CuAlCl4 (P-42c) by r2SCAN => Vzz(Cu) -0.36 ×10²¹ V/m², electric field gradient asymmetry η at the copper nucleus 0.00, modulus of the copper nuclear quadrupole coupling e²Qq/h 1.92 MHz, position of the highest-frequency peak in the copper NQR spectrum 0.958 MHz, Vzz(Al) -0.125 ×10²¹ V/m², electric field gradient asymmetry η at the aluminum nucleus 0.26
strontium orthogermanate (Fddd), N_O defect, in the growth limit that most favours this defect by r2SCAN with HSE06 band edges => ΔEf(q = +1) with the Fermi energy at the VBM 1.39 eV, ΔEf(q = 0) with the Fermi energy at the VBM 2.64 eV, ΔEf(q = -1) with the Fermi energy at the VBM 5.57 eV
lanthanum diselenide (P2₁/c), V_La defect by r2SCAN+rVV10 with HSE06 band edges (remark: further charges may be stable) => (0/−1) level relative to the valence band maximum 0.01 eV, (0/−1) level's depth below the conduction band minimum 0.67 eV, (−1/−2) level relative to the valence band maximum 0.03 eV, (−1/−2) level's depth below the conduction band minimum 0.65 eV, (−2/−3) level relative to the valence band maximum 0.06 eV, (−2/−3) level's depth below the conduction band minimum 0.62 eV
NbVW₂ (Immm) by r2SCAN => imaginary part of the interband dielectric function at 3 eV 20, imaginary part of the interband dielectric function at 5 eV 21
Pb₄SnS₃TeSe (Imm2) by TASK (remark: doubtful: the cells may differ in a second way, such as a distortion that only some of them made, so their differences needn't come from the stated change) => mh* (harmonic average over directions) 0.170 m_e
SrPd₂GaAs (P4/nmm) by r2SCAN => Vzz(Sr) 1.14 ×10²¹ V/m², electric field gradient asymmetry η at the strontium nucleus 0.00, modulus of the strontium nuclear quadrupole coupling e²Qq/h 8.39 MHz, position of the highest-frequency peak in the strontium NQR spectrum 1.40 MHz, Vzz(Ga) -1.25 ×10²¹ V/m², electric field gradient asymmetry η at the gallium nucleus 0.00
AgCu4 (C2/m), (001) surface, 12.4 Å film by r2SCAN (remark: doubtful) => DOS within ~0.2 eV of EF 0.326 states/eV per atom
Fe₂RhSi (P4mm) by r2SCAN => Fe 3d contribution to N(EF) in states per eV per Fe atom 0.27, Rh 4d contribution to N(EF) in states per eV per Rh atom 0.33, Si 3p contribution to N(EF) in states per eV per Si atom 0.17
Rb2CaMnBr6 (R-3) by HSE06 => maximum magnitude of the atomic-sphere moment μ(Mn) 4.56 μB
Ca₃Ga₅ (Cmcm) by r2SCAN => bulk resistivity times mean free path along the axis where the product is largest 64.6 ×10⁻¹⁶ Ω m²
Sc4InC2S (P-6m2), (11-20) surface, 8.4 Å film by HISS => computed E_gap 0.0 eV
K₂GeSe₂S (C2/m) by r2SCAN+rVV10 => me* 0.99 m_e
BaSn₅ (P6/mmm) by r2SCAN+rVV10, corrected for spin-orbit coupling => E_f -0.3 eV atom⁻¹
Zr₈C₂N (C2/m) by r2SCAN => E_f -0.7 eV atom⁻¹
junction between YLuO₃ and KTaO₃, (001) orientation, at the in-plane lattice constant of YLuO₃ by a dielectric-dependent hybrid + SOC => band offset VBM(YLuO₃) − VBM(KTaO₃) 0.250 eV, computed Eg(YLuO₃) 6.36 eV, computed Eg(KTaO₃) 3.61 eV
FeCo₂Rh (I4̄m2) by r2SCAN => computed E_gap 0.0 eV
Rb₂ZnH₄ (Pnma), In_Zn defect by r2SCAN with HSE06 band edges => (+1/0) level relative to the valence band maximum 3.80 eV, (+1/0) level's depth below the conduction band minimum 1.39 eV, (0/−1) level relative to the valence band maximum 3.88 eV, (0/−1) level's depth below the conduction band minimum 1.31 eV
lead orthosilicate (P1̄), hole carriers by HSE06 + SOC => thermopower at 600 K for a doping level of 1e+18 cm⁻³ 672 μV/K, thermopower at 600 K for a doping level of 1e+19 cm⁻³ 474 μV/K, thermopower at 600 K for a doping level of 1e+20 cm⁻³ 279 μV/K, thermopower at 600 K for a doping level of 1e+21 cm⁻³ 97 μV/K
Cs₂CaCdBr₆ (Fm3̄m) by r2SCAN => me* 0.35 m_e
TaZrCo4Mo2 (P-4m2) by PBEsol => E_f 0.1 eV atom⁻¹
AgCO₂N₃ (Pbcm) by HSE06 => computed minimum direct band gap 4.00 eV, computed band gap including spin-orbit coupling 3.97 eV
Si₂CN₄ (Aea2), +2.25% shear, axes [001] and [100] by r2SCAN => static k value 6
YCoC₂ (Amm2), neutral V_C defect, under carbon-rich conditions by r2SCAN => formation energy before geometry optimization 2.13 eV, net moment change 0.0 μB
Hf2CuSb3 (P-4m2) by r2SCAN => Hf 5d contribution to N(EF) in states per eV per Hf atom 0.84, Cu 3d contribution to N(EF) in states per eV per Cu atom 0.13, Sb 5s contribution to N(EF) in states per eV per Sb atom 0.009, Sb 5p contribution to N(EF) in states per eV per Sb atom 0.24
K₂ZrI₄Cl₂ (C2/m) by r2SCAN+rVV10 => E_f -1.7 eV atom⁻¹
orthorhombic PdSe₂(001)/monoclinic SrAl₄O₇(100) interface by r2SCAN+rVV10 => work of separation (WoS) 0.385 J/m^2, shortest interatomic distance across the interface 2.96 angstrom, interfacial dipole energy 0.0892 eV
Rh₂Ga₂Sn (P3̄m1) by RPA@r2SCAN (remark: doubtful: it includes the strain energy of another functional's geometry) => E_f -0.5 eV atom⁻¹
C₁₁H₁₄N₂O₂ (C2/c) by r2SCAN + SOC => r2SCAN Eg w/ SOC 3.88 eV
rhombohedral antimony telluride (R3̄m), scheme: MBD-FI, parts: layers by HSE06+TS => exfoliation energy per unit area (HSE06+TS-vdW) 16.2 meV Å⁻²
V₁₁Fe (Immm) by r2SCAN => total magnetic moment per atom 0.2 Bohr magnetons per atom
lanthanum calcium oxyborate (Cm) by r2SCAN => computed E_gap 5.0 eV
C₄H₁₀CdCl₄F₆N₂ (C2/c) by r2SCAN and r2SCAN+rVV10 => high-frequency dielectric constant 2.49, refractive index (RI) 1.58, double refraction 0.060, normal-incidence reflectivity from ε∞ 0.050, clamped-ion polarisability 25.6 Å³ per formula unit, highest polar LO phonon frequency 3217 1/cm